Compound, Symmetry, Case, Theory, Remark, Result, experiment
manganese sulfide (Mn3S4), "P-1, No. 2", -, DFT-r2SCAN, -, ΔE_hull 76 meV/atom; atomisation energy per atom 3.97 eV atom⁻¹; density of states at the Fermi level 0.10 per eV per atom; bare electronic specific heat coefficient γ 1.68 mJ/(mol K²); density 3.41 g/cc, -
TaCl4 (tantalum tetrachloride), "C2/m, No. 12", -, r²SCAN+rVV10, -, isochoric heat capacity CV at T = 50 K 35.0 J/(mol K); isochoric heat capacity CV at T = 100 K 70.5 J/(mol K); isochoric heat capacity CV at T = 200 K 103.5 J/(mol K); isochoric heat capacity CV at T = 298 K 114.0 J/(mol K); isochoric heat capacity CV at T = 600 K 122.0 J/(mol K); isochoric heat capacity CV at T = 1000 K 123.5 J/(mol K), TaCl4 (phase not stated): heat capacity 28.64 cal/(mol K)
Ba4Y2Cu6O13, Pmmm, -, DFT-r2SCAN, -, density at 300 K 6.18 g/cc; B_static 101 GPa; bulk modulus K at T = 0 K 98 GPa; bulk modulus K at T = 300 K 92 GPa; heat capacity Cp at 300 K 548 J/(mol K); specific heat c at T = 300 K 0.416 kJ/(kg K), -
Mg-Hf compound MgHf, "Pmmn, No. 59", -, DFT-r2SCAN, -, ΔE_hull 42 meV/atom; atomisation energy per atom 4.00 eV atom⁻¹; density of states at the Fermi level 0.50 per eV per atom; bare electronic specific heat coefficient γ 2.36 mJ/(mol K²); density 7.54 g/cc; formation energy E_f calculated with spin–orbit coupling (SOC) 0.035 eV atom⁻¹, -
GePO3F, "P21/c, No. 14", -, r²SCAN+rVV10, -, isochoric heat capacity CV at T = 50 K 23.4 J/(mol K); isochoric heat capacity CV at T = 100 K 49.2 J/(mol K); isochoric heat capacity CV at T = 200 K 82.8 J/(mol K); isochoric heat capacity CV at T = 298 K 102.6 J/(mol K); isochoric heat capacity CV at T = 600 K 130.8 J/(mol K); isochoric heat capacity CV at T = 1000 K 142.2 J/(mol K), -
SnPdTe3Se, "P3m1, No. 156", +1.5% biaxial strain in the (0001) plane, PBEsol+DMFT, -, electronic specific-heat coefficient γ 5.676 mJ/(mol K²), -
(PbO)0.75(Ga2O3)0.25 glass, -, -, r²SCAN+rVV10, a learned potential made the glass, S_vib at T = 300 K 3.48 k_B per atom; zero-point vibrational energy (ZPVE) 52.7 meV/atom, -
Hf3Rh2C2, I4/mmm, -, DFT-r2SCAN, -, ΔE_hull 34 meV/atom; atomisation energy per atom 7.43 eV atom⁻¹; density of states at the Fermi level 0.19 per eV per atom; bare electronic specific heat coefficient γ 3.08 mJ/(mol K²); density 12.83 g/cc; formation energy E_f calculated with spin–orbit coupling (SOC) -0.972 eV atom⁻¹, -
EuZn2Si2O7, "Cmcm, No. 63", -, DFT-r2SCAN, -, ΔE_hull 11 meV/atom; atomisation energy per atom 5.51 eV atom⁻¹; density of states at the Fermi level 0.08 per eV per atom; bare electronic specific heat coefficient γ 2.2 mJ/(mol K²); density 4.68 g/cc, -
strontium copper oxide (Sr2Cu2O5), "Pbam, No. 55", -, DFT-r2SCAN, -, isochoric heat capacity CV at T = 50 K 31.5 J/(mol K); isochoric heat capacity CV at T = 100 K 90.9 J/(mol K); isochoric heat capacity CV at T = 200 K 160.2 J/(mol K); isochoric heat capacity CV at T = 298 K 189.0 J/(mol K); isochoric heat capacity CV at T = 600 K 214.2 J/(mol K); isochoric heat capacity CV at T = 1000 K 220.5 J/(mol K), -
Ni9Ge2Sb, "P4/mmm, No. 123", -, DFT-r2SCAN, -, ΔE_hull 17 meV/atom; atomisation energy per atom 4.54 eV atom⁻¹; density of states at the Fermi level 0.32 per eV per atom; bare electronic specific heat coefficient γ 9.1 mJ/(mol K²); density 9.54 g/cc; formation energy E_f calculated with spin–orbit coupling (SOC) -0.187 eV atom⁻¹, -
Sc-Ni-Ru-Sn compound Sc4NiRu2Sn, "R-3m, No. 166", -, DFT-r2SCAN, -, ΔE_hull 67 meV/atom; atomisation energy per atom 5.15 eV atom⁻¹; density of states at the Fermi level 0.40 per eV per atom; bare electronic specific heat coefficient γ 7.52 mJ/(mol K²); density 6.61 g/cc; formation energy E_f calculated with spin–orbit coupling (SOC) -0.568 eV atom⁻¹, -
La-Hf-Pd compound LaHfPd2, "P4/mmm, No. 123", -, DFT-r2SCAN, -, ΔE_hull 65 meV/atom; atomisation energy per atom 5.32 eV atom⁻¹; density of states at the Fermi level 0.73 per eV per atom; bare electronic specific heat coefficient γ 6.84 mJ/(mol K²); density 10.39 g/cc; formation energy E_f calculated with spin–orbit coupling (SOC) -0.700 eV atom⁻¹, -
Ca-La-Ni-Al compound CaLaNi2Al4, "Amm2, No. 38", -, DFT-r2SCAN, -, ΔE_hull 19 meV/atom; atomisation energy per atom 4.26 eV atom⁻¹; density of states at the Fermi level 0.59 per eV per atom; bare electronic specific heat coefficient γ 11.20 mJ/(mol K²); density 4.34 g/cc, -
La-Co-Cu compound LaCoCu, "P21/c, No. 14", -, DFT-r2SCAN, -, ΔE_hull 146 meV/atom; atomisation energy per atom 4.16 eV atom⁻¹; density of states at the Fermi level 0.73 per eV per atom; bare electronic specific heat coefficient γ 5.13 mJ/(mol K²); density 7.59 g/cc, -
barium silver silicide (Ba5AgSi2), "I4/mcm, No. 140", -, DFT-r2SCAN, -, ΔE_hull 51 meV/atom; atomisation energy per atom 3.15 eV atom⁻¹; density of states at the Fermi level 0.66 per eV per atom; bare electronic specific heat coefficient γ 12.32 mJ/(mol K²); density 4.47 g/cc, -
magnesium scandium telluride (MgSc2Te4), "Fd-3m, No. 227", -, r²SCAN+rVV10, -, phonon contribution to the entropy (T = 50 K) 44.1 J/(mol K); phonon contribution to the entropy (T = 100 K) 111.3 J/(mol K); phonon contribution to the entropy (T = 200 K) 210.0 J/(mol K); phonon contribution to the entropy (T = 298 K) 275.1 J/(mol K); phonon contribution to the entropy (T = 600 K) 394.1 J/(mol K); phonon contribution to the entropy (T = 1000 K) 483.0 J/(mol K), -
La3P2Te, "Immm, No. 71", -, r²SCAN+rVV10, -, ΔE_hull 40 meV/atom; atomisation energy per atom 5.57 eV atom⁻¹; density of states at the Fermi level 0.32 per eV per atom; bare electronic specific heat coefficient γ 4.56 mJ/(mol K²); density 5.68 g/cc; formation energy E_f calculated with spin–orbit coupling (SOC) -1.860 eV atom⁻¹, -
Sr-Sc-Bi compound SrScBi2, "R-3m, No. 166", -, r²SCAN+rVV10, -, ΔE_hull 85 meV/atom; atomisation energy per atom 3.67 eV atom⁻¹; density of states at the Fermi level 0.53 per eV per atom; bare electronic specific heat coefficient γ 5.04 mJ/(mol K²); density 7.07 g/cc; formation energy E_f calculated with spin–orbit coupling (SOC) -0.886 eV atom⁻¹, -
Bi2Sb2Te3Se3, "R3m, No. 160", -, r²SCAN+rVV10, -, phonon contribution to the entropy (T = 50 K) 90 J/(mol K); phonon contribution to the entropy (T = 100 K) 214 J/(mol K); phonon contribution to the entropy (T = 200 K) 371 J/(mol K); phonon contribution to the entropy (T = 298 K) 468 J/(mol K); phonon contribution to the entropy (T = 600 K) 640 J/(mol K); phonon contribution to the entropy (T = 1000 K) 768 J/(mol K), -
Na-Sr-Mg compound Na7Sr8Mg9, "P-3m1, No. 164", -, "r²SCAN, quasi-harmonic to first order, at constant pressure, with the electrons' part, if any", -, constant-pressure heat capacity Cp at 300 K computed with the r2SCAN functional 610 J/(mol K), -
Mg2Pt2In, P4/mbm, -, DFT-r2SCAN, -, ΔE_hull 73 meV/atom; atomisation energy per atom 4.14 eV atom⁻¹; density of states at the Fermi level 0.24 per eV per atom; bare electronic specific heat coefficient γ 2.85 mJ/(mol K²); density 10.48 g/cc; formation energy E_f calculated with spin–orbit coupling (SOC) -0.672 eV atom⁻¹, -
Sc2SiO5 (scandium oxyorthosilicate), "I41/amd, No. 141", -, DFT-r2SCAN, -, isochoric heat capacity CV at T = 50 K 13.6 J/(mol K); isochoric heat capacity CV at T = 100 K 48.8 J/(mol K); isochoric heat capacity CV at T = 200 K 106.4 J/(mol K); isochoric heat capacity CV at T = 298 K 139.2 J/(mol K); isochoric heat capacity CV at T = 600 K 178.4 J/(mol K); isochoric heat capacity CV at T = 1000 K 191.2 J/(mol K), -
Sc8OSe4S3, R-3m, -, DFT-r2SCAN, -, ΔE_hull 121 meV/atom; atomisation energy per atom 5.40 eV atom⁻¹; density of states at the Fermi level 0.37 per eV per atom; bare electronic specific heat coefficient γ 13.9 mJ/(mol K²); density 4.50 g/cc, -